3C-silicon carbide was studied in RPA@r2SCAN, where its relative energy vs. the P63mc polymorph equals -2.27 meV atom⁻¹.